DFT results

Fe2RhPt6 in C2/m was studied in r2SCAN, where its Drude plasma frequency equals 3.88 eV, its Fermi velocity v_F (rms) equals 3.25 ×10⁵ m/s, its ρ_0 × λ equals 13.1 ×10⁻¹⁶ Ω m², its lowest Drude plasma frequency equals 3.79 eV, its ħω_p (max) equals 3.96 eV and its ρ_0λ along the best axis equals 11.8 ×10⁻¹⁶ Ω m².
Within r2SCAN, Fe1 Ir2 Rh9 in P4/mmm is found to have a Drude plasma frequency of 4.67 eV, a Fermi velocity v_F (rms) of 3.31 ×10⁵ m/s, a ρ_0 × λ of 8.29 ×10⁻¹⁶ Ω m², a lowest Drude plasma frequency of 3.83 eV, a ħω_p (max) of 5.04 eV and a ρ_0λ along the best axis of 7.31 ×10⁻¹⁶ Ω m².
FeGaAl in Pmmm was studied in r2SCAN, where its Drude plasma frequency equals 1.89 eV, its Fermi velocity v_F (rms) equals 5.17 ×10⁵ m/s, its ρ_0 × λ equals 76.4 ×10⁻¹⁶ Ω m², its lowest Drude plasma frequency equals 1.32 eV, its ħω_p (max) equals 2.16 eV and its ρ_0λ along the best axis equals 61.3 ×10⁻¹⁶ Ω m².
Ni8 Sn1 Y3 in R3m was studied in r2SCAN, where its Drude plasma frequency equals 2.34 eV, its Fermi velocity v_F (rms) equals 1.95 ×10⁵ m/s, its ρ_0 × λ equals 19.1 ×10⁻¹⁶ Ω m², its lowest Drude plasma frequency equals 1.94 eV, its ħω_p (max) equals 2.51 eV and its ρ_0λ along the best axis equals 17.0 ×10⁻¹⁶ Ω m².